[r²SCAN with HSE06 band edges] Ba5Pt2O9 (P321), Ba vacancy, 1a position with (x, y, z) = (0, 0, 0) (remark: further charges may be stable): zero phonon line (electron capture at charge -1) = 2.71 eV, relaxation energy (electron capture at charge -1) = 0.60 eV, mean phonon energy (electron capture at charge -1) = 61 meV, lower bound on the Huang Rhys factor (electron capture at charge -1) = 9.8, classical barrier to nonradiative capture (electron capture at charge -1) = 1.86 eV, emission peak if radiative (electron capture at charge -1) = 2.11 eV
[r2SCAN] TbHS (P-6m2): electron mass (in the ab plane) = 0.25 m_e, electron mass (along c) = 0.52 m_e
[r²SCAN+rVV10 with HSE06 band edges] C15H18N2O2S (P-1), H vacancy, Wyckoff 2i, x = 0.38, y = 0.48, z = 0.26, at equilibrium with the decomposition phases: formation energy with Fermi level at valence band top (charge +1) = 0.43 eV, formation energy with Fermi level at valence band top (charge 0) = 1.36 eV, formation energy with Fermi level at valence band top (charge -1) = 4.46 eV
[TASK] B5N4As (I-4): hole mass (harmonic mean over directions) = 0.523 m_e